{"compound": "KScCrBr6", "space_group": "C2/c, monoclinic", "method": "r2SCAN+U+rVV10", "net magnetization [Bohr magnetons per atom]": 0.44}
{"compound": "TaNb2W2", "space_group": "I4/mmm, tetragonal", "method": "r2SCAN meta-GGA", "net magnetization [Bohr magnetons per atom]": 0.00}
{"compound": "cubic YOF", "space_group": "F-43m, cubic", "method": "r2SCAN meta-GGA", "net magnetization [Bohr magnetons per atom]": 0.00}
{"compound": "NbVF6", "space_group": "I4/mmm, tetragonal", "method": "PBEsol+SOC", "net magnetization [Bohr magnetons per atom]": 0.00}